{"formula": "SnPu2KCl8", "sg": "P2/m", "xc": "r2SCAN+U", "mean Bader basin volume (K) [Å³]": 21.0, "mean Bader basin volume (Pu) [Å³]": 23.0, "mean Bader basin volume (Sn) [Å³]": 22.9, "mean Bader basin volume (Cl) [Å³]": 35.8}
{"formula": "CuFeTa2", "sg": "P4/mmm", "case": "with the lattice vectors of Hf2FeCu", "xc": "HISS", "theoretical band gap [eV]": 0.00}
{"formula": "InCuPd2", "sg": "Fm-3m", "xc": "r2SCAN meta-GGA", "remark": "elastically unstable", "density [g/cm³]": 10.6}
{"formula": "Pb3Sn3Si2", "sg": "P3m1", "case": "(0001) biaxial strain, ε = -0.5%", "xc": "PET-OMat-S (machine-learned potential)", "energy relative to the unstrained cell [meV/atom]": 0.345, "mean in-plane stress, positive in tension [GPa]": -0.326}
{"formula": "Pd7Ti", "sg": "Fm-3m", "xc": "SevenNet-l3i5 (machine-learned potential)", "longitudinal speed of sound in a polycrystal [km/s]": 5.007, "transverse speed of sound in a polycrystal [km/s]": 2.334, "elastic Debye temperature [K]": 314.7}
{"formula": "Zr2CuSi2", "sg": "C2/m", "case": "(31-1) surface", "xc": "r2SCAN meta-GGA", "work function [eV]": 4.13}
{"formula": "RuO2", "sg": "Pbcn", "xc": "r2SCAN meta-GGA", "resistivity times mean free path along worst axis [×10⁻¹⁶ Ω m²]": 307}
{"formula": "MoTiSi4C6", "sg": "Pmm2", "xc": "DFT-LDA", "volume [Å³/atom]": 11.0}
{"formula": "Al3CuPd2", "sg": "P-3m1", "xc": "r2SCAN meta-GGA", "elastic constant (C11) [GPa]": 269, "elastic constant (C12) [GPa]": 116, "elastic constant (C13) [GPa]": 94.7, "elastic constant (C33) [GPa]": 297, "elastic constant (C44) [GPa]": 51.2, "elastic constant (C14) [GPa]": 32.8}
{"formula": "In2MgTe2Se2", "sg": "C2", "xc": "HSE06+D3", "energy of formation [eV/atom]": -0.70}
{"formula": "a-Al0.48Zr0.31La0.21O1.352N0.202", "xc": "r2SCAN+rVV10", "remark": "a learned potential made the glass", "mean Born charge (Al) [e]": 2.79, "mean Born charge (La) [e]": 4.15, "mean Born charge (N) [e]": -2.74, "mean Born charge (O) [e]": -2.30, "mean Born charge (Zr) [e]": 4.71}
{"formula": "SnSe2O6", "sg": "P21/c", "case": "(100) in-plane biaxial strain of +2.4%, no out-of-plane cell relaxation", "xc": "HSE06 hybrid DFT", "theoretical smallest direct gap [eV]": 4.953, "energy relative to the unstrained cell [meV/atom]": 5.347, "mean in-plane stress, positive in tension [GPa]": 2.258}
{"formula": "CsCl-type CaTl", "sg": "Pm-3m", "xc": "r2SCAN meta-GGA", "shear modulus [GPa]": 20.0, "Young's modulus [GPa]": 50.9, "Poisson ratio": 0.27, "density [g/cm³]": 7.08, "hydrostatic bulk modulus [GPa]": 36.9, "universal anisotropy index": 1.8}
{"formula": "Bi2Mg2Y", "sg": "P-3m1", "xc": "r2SCAN+rVV10", "resistivity times mean free path along worst axis [×10⁻¹⁶ Ω m²]": 225}
{"formula": "HfCl2F2", "sg": "P2/c", "xc": "r2SCAN+rVV10", "mean electron mass [m_e]": 2.70}
{"formula": "ZnCd2O3", "sg": "Imm2", "case": "evaluated at temperature T = 300 K", "xc": "r2SCAN meta-GGA", "lattice thermal conductivity (a) [W/(m K)]": 12, "lattice thermal conductivity (b) [W/(m K)]": 9.0, "lattice thermal conductivity (c) [W/(m K)]": 9.9}
{"formula": "Sr2P2S6", "sg": "P21/c", "xc": "r2SCAN meta-GGA", "shear modulus [GPa]": 16.7, "Young's modulus [GPa]": 42.8, "Poisson ratio": 0.28, "density [g/cm³]": 2.94, "hydrostatic bulk modulus [GPa]": 31.7, "universal anisotropy index": 0.54}
{"formula": "LaCu2O4", "sg": "I41/a", "case": "(211) surface, ending in O over LaO and, on the other side, ending in Cu over O", "xc": "r2SCAN meta-GGA", "mean surface energy [J/m²]": 1.09, "mean tensile surface stress averaged over directions [N/m]": 2.1}
{"formula": "AgCNSe", "sg": "Pnnm", "xc": "PET-OMat-S (machine-learned potential)", "bulk modulus [GPa]": 6}
{"formula": "Sn4AlMg3Sr2", "sg": "P-4m2", "xc": "r2SCAN meta-GGA", "unscreened plasma energy of free electrons [eV]": 4.43, "least unscreened plasma energy over polarisations [eV]": 0.40, "lowest plasmon [eV]": 11.84, "sunlight absorbed by an opaque piece [%]": 44, "daylight through a 10 nm film [%]": 20, "width of hyperbolic range [eV]": 0.88}
{"formula": "Ba4KB3N6", "sg": "Im-3m", "xc": "diffusion Monte Carlo on cohesion (with LDA's fixed nodes)", "cohesive energy by diffusion Monte Carlo [eV per atom]": 5.03}
{"formula": "P-4m2 Ga2AsP (100) [zincblende (110)] on an I4mm Pb2ZrTiO6 (110) [perovskite (100)] substrate", "xc": "r2SCAN+rVV10", "work of separation [J/m²]": 0.880, "shortest distance across [Å]": 1.87, "interface dipole [eV]": 1.29}
{"formula": "Zn3Rh4Mo", "sg": "P4/mmm", "xc": "r2SCAN meta-GGA", "energy of formation [eV/atom]": -0.39}
{"formula": "MgCd3SSe3", "sg": "R3m", "case": "-1% biaxial strain in the (0001) plane", "xc": "r2SCAN meta-GGA", "volume [Å³/atom]": 27.0}
{"formula": "InZnMg6", "sg": "P4/mmm", "xc": "r2SCAN meta-GGA", "permittivity at 633 nm (ε1)": -30, "permittivity at 633 nm (ε2)": 12}
{"formula": "Ce2S3F", "sg": "Ibam", "xc": "r2SCAN meta-GGA", "resistivity times mean free path along worst axis [×10⁻¹⁶ Ω m²]": 596, "spin polarisation of current [%]": 100}
{"formula": "CuCaSr2Ba", "sg": "P4/mmm", "xc": "r2SCAN meta-GGA", "mean Bader charge (Ba) [e]": 0.85, "mean Bader charge (Sr) [e]": 1.02, "mean Bader charge (Ca) [e]": -0.97, "mean Bader charge (Cu) [e]": -1.91}
{"formula": "Ga16CdHg7O32", "sg": "P-43m", "xc": "r2SCAN meta-GGA", "theoretical band gap [eV]": 1.25}
{"formula": "GeSeS", "sg": "P21/c", "case": "S(Ge), under the most favorable growth conditions for the defect", "xc": "r2SCAN+rVV10 with HSE06 band edges", "remark": "further charges may be stable", "formation energy with Fermi level in mid gap [eV]": 2.05}
{"formula": "SnAuW4C2", "sg": "P-6m2", "xc": "PET-OMAD-S (machine-learned potential)", "volume [Å³/atom]": 14.2}
{"formula": "largely disordered MgRe on a-ZrO2, with 2 O/nm² at the interface", "xc": "r2SCAN with HSE06 band edges", "remark": "a learned potential made the glass; doubtful", "hole barrier [eV]": 4.355}
{"formula": "ordered Fe3Sn0.5Si0.5", "sg": "P4/mmm", "xc": "r2SCAN meta-GGA", "density [g/cm³]": 7.91}